Computed values

triclinic Y₃RhAu in P-1 by r2SCAN meta-GGA -> Y-4d N(EF) per eV per Y atom 0.82, Rh-4d N(EF) per eV per Rh atom 0.21, Au-5d N(EF) per eV per Au atom 0.064
rhombohedral Mg₂InSbO₆ in R3, free carriers (electrons) by r2SCAN with spin–orbit coupling -> S at carrier concentration 1e+18 cm⁻³ and T = 900 K -496 uV/K, S at carrier concentration 1e+19 cm⁻³ and T = 900 K -301 uV/K, S at carrier concentration 1e+20 cm⁻³ and T = 900 K -128 uV/K
tetragonal CdZnSe₂ in P-4m2, In-on-Cd substitution (In(Cd)), in the growth that favours it most by r2SCAN+rVV10 with HSE06 band edges -> ΔEf(q = +1) with the Fermi energy at the VBM -1.17 eV, ΔEf(q = 0) with the Fermi energy at the VBM 0.66 eV
monoclinic CsAsH in C2/m by r2SCAN+rVV10 shifted to the HSE06 gap -> zero-frequency electronic refractive index 2.19, ion-clamped dielectric constant 4.81, refractive index at 589 nm 2.39, static electronic birefringence 0.265, birefringence at 589 nm 0.383, direct absorption onset at α = 1 μm⁻¹ 1.78 eV
trigonal GeAsTe₃ in P-31m, neutral Ge vacancy defect (Vac(Ge)), Ge-rich by r2SCAN+rVV10 -> defect formation energy 0.75 eV
chalcopyrite AgInS2 in I-42d by HSE06+D3 -> calculated band-gap energy 1.56 eV; vs experiment: band gap 1.9 eV (chalcopyrite, direct, at unspecified low temperature, electroreflectance)
P4₂/nmc Zn₃P₂(100) on top of P4₂/mnm SnO₂(100) by r2SCAN+rVV10 -> work of separation 1.03 J/m2, shortest interatomic distance across the interface 1.67 Å, interfacial dipole -1.12 eV
CuHf2As3 in P-4m2 by HSE06 hybrid DFT -> minimum optical phonon frequency ω_min at the Γ point (imaginary modes negative) 60.40 cm-1
cubic MgWPt₆ in Fm-3m by r2SCAN meta-GGA -> ε2 at 0.5 eV excluding the intraband (Drude) term 83, ε2 at 0.75 eV excluding the intraband (Drude) term 68, ε2 at 1 eV excluding the intraband (Drude) term 38, ε2 at 1.25 eV excluding the intraband (Drude) term 38, ε2 at 1.5 eV excluding the intraband (Drude) term 36, ε2 at 2 eV excluding the intraband (Drude) term 37
non-crystalline Hf–Si–Zr–O–N (27.7 at.% Hf, 7.3 at.% Si, 3.5 at.% Zr, 30.8 at.% O and 30.8 at.% N) by r2SCAN+rVV10 (remark: a learned potential made the glass) -> high-frequency relative permittivity (ε∞) 5.55, static dielectric constant 22.3
tetragonal CrFe₂Pt in I4/mmm by r2SCAN meta-GGA -> magnetic moment at the Cr site -3.12 μB, magnetic moment at the Fe site 2.97 μB, magnetic moment at the Pt site 0.16 μB
rhombohedral BaAu₃ in R-3m by r2SCAN meta-GGA -> R at λ = 450 nm 42 %, R at λ = 550 nm 46 %, R at λ = 633 nm 58 %, R at λ = 650 nm 60 %